DFT results

formula & space group & theory & distance to the next valence band [eV] \\
\hline
Cs1 K1 Li12 Na2 O16 Si4 & No. 87 & r2SCAN meta-GGA & 0.01 \\
KYP2Se6 & P212121 & r2SCAN+rVV10 & 0.00 \\
K3NaMo2O8 & P-3m1 & r2SCAN meta-GGA & 0.00 \\
MgCdZn$_2$Te$_4$ (magnesium cadmium zinc telluride) & No. 121 & r2SCAN+rVV10 & 0.00 \\